Simulation summary

r2SCAN gives BaCaGa2Al2 [P-3m1] an interband ε2 at 3 eV of 16 and an interband ε2 at 5 eV of 6.2.
r2SCAN predicts that NbCo4Cu [F-43m] has an interband ε2 at 0.5 eV of 84, an interband ε2 at 0.75 eV of 57, an interband ε2 at 1 eV of 47, an interband ε2 at 1.25 eV of 48, an interband ε2 at 1.5 eV of 36 and an interband ε2 at 2 eV of 27.
r2SCAN predicts that the barium rhodium boride BaRh2B2 [Fddd, #70] has an interband ε2 at 3 eV of 11 and an interband ε2 at 5 eV of 6.4.
r2SCAN predicts that intermetallic ZrCu6Ga6 [Immm, #71] has an interband ε2 at 3 eV of 25 and an interband ε2 at 5 eV of 8.3.
r²SCAN+rVV10 predicts that the mercury osmium oxide HgOsO4 [C2/c, #15] has an interband ε2 at 0.5 eV of 25, an interband ε2 at 0.75 eV of 17, an interband ε2 at 1 eV of 11, an interband ε2 at 1.25 eV of 4.0, an interband ε2 at 1.5 eV of 1.8 and an interband ε2 at 2 eV of 0.81.
r²SCAN+rVV10 predicts that Ba2Eu2Sb2O [I4/mmm, #139] has an interband ε2 at 0.5 eV of 8.5, an interband ε2 at 0.75 eV of 7.3, an interband ε2 at 1 eV of 6.3, an interband ε2 at 1.25 eV of 3.8, an interband ε2 at 1.5 eV of 3.7 and an interband ε2 at 2 eV of 3.5.
r2SCAN gives IrAl3 [P42/mnm] an interband ε2 at 3 eV of 17 and an interband ε2 at 5 eV of 11.
r2SCAN predicts that intermetallic Ni2RuPtAl4 [R-3m, #166] has an interband ε2 at 0.5 eV of 59, an interband ε2 at 0.75 eV of 33, an interband ε2 at 1 eV of 38, an interband ε2 at 1.25 eV of 26, an interband ε2 at 1.5 eV of 17 and an interband ε2 at 2 eV of 11.
r2SCAN predicts that MgRh2Ga4 [P42/mnm] has an interband ε2 at 0.5 eV of 39, an interband ε2 at 0.75 eV of 31, an interband ε2 at 1 eV of 27, an interband ε2 at 1.25 eV of 18, an interband ε2 at 1.5 eV of 18 and an interband ε2 at 2 eV of 17.
r2SCAN predicts that Y3RuCu [Pmmn] has an interband ε2 at 3 eV of 12 and an interband ε2 at 5 eV of 5.2.
r2SCAN predicts that PtAg4Au [C2/m] has an interband ε2 at 3 eV of 8.1 and an interband ε2 at 5 eV of 4.5.
r²SCAN+rVV10 predicts that Sn5GeSb4 [I4/mmm] has an interband ε2 at 0.5 eV of 63, an interband ε2 at 0.75 eV of 44, an interband ε2 at 1 eV of 82, an interband ε2 at 1.25 eV of 69, an interband ε2 at 1.5 eV of 36 and an interband ε2 at 2 eV of 20.
r²SCAN+rVV10 gives AgSb2TeS3 [R-3m, #166] an interband ε2 at 3 eV of 15 and an interband ε2 at 5 eV of 8.9.
r2SCAN predicts that the scandium nickel boride Sc3Ni20B6 [Fm-3m, #225] has an interband ε2 at 3 eV of 15 and an interband ε2 at 5 eV of 6.9.
r2SCAN predicts that the lanthanum oxide La2O [P4/mmm, #123] has an interband ε2 at 3 eV of 4.8 and an interband ε2 at 5 eV of 2.3.
r2SCAN predicts that Y3GeS2 [Immm, #71] has an interband ε2 at 3 eV of 7.9 and an interband ε2 at 5 eV of 5.9.
r2SCAN predicts that intermetallic Ba2CaAg6 [P6/mmm, #191] has an interband ε2 at 3 eV of 5.3 and an interband ε2 at 5 eV of 3.6.
r2SCAN predicts that Ba2Zn2Ga3 [C2/m] has an interband ε2 at 0.5 eV of 50, an interband ε2 at 0.75 eV of 30, an interband ε2 at 1 eV of 25, an interband ε2 at 1.25 eV of 20, an interband ε2 at 1.5 eV of 18 and an interband ε2 at 2 eV of 15.
r²SCAN+rVV10 gives Cu2HgSnTe2Se2 [Fmm2] an interband ε2 at 0.5 eV of 5.7, an interband ε2 at 0.75 eV of 6.3, an interband ε2 at 1 eV of 7.8, an interband ε2 at 1.25 eV of 9.4, an interband ε2 at 1.5 eV of 9.8 and an interband ε2 at 2 eV of 7.0.
r2SCAN gives LaScIr4 [F-43m] an interband ε2 at 3 eV of 11 and an interband ε2 at 5 eV of 8.0.
r²SCAN+rVV10 predicts that Ag2BiSbTe4 [P2/m, #10] has an interband ε2 at 0.5 eV of 0.84, an interband ε2 at 0.75 eV of 1.1, an interband ε2 at 1 eV of 2.6, an interband ε2 at 1.25 eV of 17, an interband ε2 at 1.5 eV of 50 and an interband ε2 at 2 eV of 81.
r2SCAN predicts that intermetallic In2Ga [C2/m, #12] has an interband ε2 at 0.5 eV of 98, an interband ε2 at 0.75 eV of 72, an interband ε2 at 1 eV of 60, an interband ε2 at 1.25 eV of 47, an interband ε2 at 1.5 eV of 37 and an interband ε2 at 2 eV of 20.
r2SCAN predicts that intermetallic La2Ag2Zn15 [R-3m, #166] has an interband ε2 at 3 eV of 11 and an interband ε2 at 5 eV of 6.1.
r2SCAN predicts that the gadolinium silicide Gd5Si4 [Pnma, #62] has an interband ε2 at 0.5 eV of 33, an interband ε2 at 0.75 eV of 21, an interband ε2 at 1 eV of 11, an interband ε2 at 1.25 eV of 14, an interband ε2 at 1.5 eV of 16 and an interband ε2 at 2 eV of 16.
r2SCAN predicts that intermetallic Ag2Zn [I4/mmm, #139] has an interband ε2 at 3 eV of 6.0 and an interband ε2 at 5 eV of 3.6.
r2SCAN gives Sr2Au5Al [I4mm] an interband ε2 at 0.5 eV of 51, an interband ε2 at 0.75 eV of 34, an interband ε2 at 1 eV of 25, an interband ε2 at 1.25 eV of 23, an interband ε2 at 1.5 eV of 18 and an interband ε2 at 2 eV of 21.
r2SCAN predicts that Ba2Ir2As2N [P-1, #2] has an interband ε2 at 3 eV of 8.8 and an interband ε2 at 5 eV of 6.2.
r2SCAN predicts that TiPd4Cu [C2/m] has an interband ε2 at 0.5 eV of 44, an interband ε2 at 0.75 eV of 41, an interband ε2 at 1 eV of 33, an interband ε2 at 1.25 eV of 31, an interband ε2 at 1.5 eV of 33 and an interband ε2 at 2 eV of 33.
r²SCAN+rVV10 predicts that the strontium palladium arsenide Sr2PdAs3 [Fmmm, #69] has an interband ε2 at 3 eV of 11 and an interband ε2 at 5 eV of 7.3.
r2SCAN predicts that Sc8P4Se3 [C2/m, #12] has an interband ε2 at 3 eV of 9.0 and an interband ε2 at 5 eV of 7.4.
r2SCAN predicts that the barium palladium bismuth arsenide Ba2Pd4BiAs3 [P-4m2, #115] has an interband ε2 at 0.5 eV of 87, an interband ε2 at 0.75 eV of 36, an interband ε2 at 1 eV of 30, an interband ε2 at 1.25 eV of 19, an interband ε2 at 1.5 eV of 13 and an interband ε2 at 2 eV of 6.5.
r2SCAN predicts that intermetallic MgRh2Zn2 [P4/mbm, #127] has an interband ε2 at 0.5 eV of 59, an interband ε2 at 0.75 eV of 55, an interband ε2 at 1 eV of 44, an interband ε2 at 1.25 eV of 31, an interband ε2 at 1.5 eV of 23 and an interband ε2 at 2 eV of 17.